With HSE06 hybrid DFT, we obtain for Ti on Hf's site next to interstitial H in HfO2 [Pca21] (remark: some electrons of Ti_Hf–H_i(-6) may be the host's own; Ti_Hf–H_i(-6) may not be converged) a metastable (5-/6-) CTL above the VBM of 5.78 eV and a metastable (5-/6-) CTL below the CBM of 0.30 eV. With r2SCAN meta-GGA, we obtain for C replacing O (C_O) in A-lanthanum oxide (remark: the host may rearrange around C_O(+2)) a metastable (3+/2+) CTL above the VBM of 1.69 eV and a metastable (2+/+) CTL above the VBM of 2.27 eV.